At the r2SCAN+rVV10 shifted to the HSE06 gap level, C3H5N9O4 (space group P21/m) shows a calculated onset energy in excess of the band gap E_g of 0.05 eV, a threshold energy for direct absorption of 10 per micrometer of 2.90 eV, a direct absorption coefficient at 589 nm of 0.00 per μm and a theoretical maximum power conversion efficiency of a 0.5 μm thick solar cell from direct absorption of 9.9 %.

At the r2SCAN+rVV10 shifted to the HSE06 gap level, Ba3B2Se6 (space group C2/m) shows a calculated onset energy in excess of the band gap E_g of 0.15 eV, a threshold energy for direct absorption of 10 per micrometer of 3.38 eV, a direct absorption coefficient at 589 nm of 0.00 per μm and a theoretical maximum power conversion efficiency of a 0.5 μm thick solar cell from direct absorption of 7.7 %.

At the r2SCAN shifted to the HSE06 gap level, Sm3BiO3 (space group C2/m) (remark: 4f levels left out) shows a calculated onset energy in excess of the band gap E_g of 0.37 eV, a threshold energy for direct absorption of 10 per micrometer of 1.43 eV, a direct absorption coefficient at 589 nm of 12 per μm and a theoretical maximum power conversion efficiency of a 0.5 μm thick solar cell from direct absorption of 18.6 %.

According to r2SCAN+rVV10 shifted to the HSE06 gap, TlCoZrSe3 (space group P21/m) has a calculated onset energy in excess of the band gap E_g of 0.15 eV, a threshold energy for direct absorption of 10 per micrometer of 1.71 eV, a direct absorption coefficient at 589 nm of 14 per μm and a theoretical maximum power conversion efficiency of a 0.5 μm thick solar cell from direct absorption of 27.8 %.

At the r2SCAN shifted to the HSE06 gap level, Mg2HfS4 (space group P4122) shows a calculated onset energy in excess of the band gap E_g of 0.53 eV, a threshold energy for direct absorption of 10 per micrometer of 3.70 eV, a direct absorption coefficient at 589 nm of 0.00 per μm and a theoretical maximum power conversion efficiency of a 0.5 μm thick solar cell from direct absorption of 3.1 %.

At the r2SCAN shifted to the HSE06 gap level, Rb2TlIrO4 (space group I-4m2) shows a calculated onset energy in excess of the band gap E_g of 0.52 eV, a threshold energy for direct absorption of 10 per micrometer of 1.87 eV, a direct absorption coefficient at 589 nm of 4.9 per μm and a theoretical maximum power conversion efficiency of a 0.5 μm thick solar cell from direct absorption of 10.8 %.

According to r2SCAN+U+rVV10 shifted to the HSE06 gap, Cs2CrCl2F4 (space group I4/mmm) has a calculated onset energy in excess of the band gap E_g of 2.59 eV, a threshold energy for direct absorption of 10 per micrometer of 5.05 eV, a direct absorption coefficient at 589 nm of 0.00 per μm and a theoretical maximum power conversion efficiency of a 0.5 μm thick solar cell from direct absorption of 1.6 %.

At the r2SCAN shifted to the HSE06 gap + SOC level, 2H-PbI2 (space group P-3m1) shows a calculated onset energy in excess of the band gap E_g of 0.06 eV, a threshold energy for direct absorption of 10 per micrometer of 2.64 eV, a direct absorption coefficient at 589 nm of 0.94 per μm and a theoretical maximum power conversion efficiency of a 0.5 μm thick solar cell from direct absorption of 19.7 %.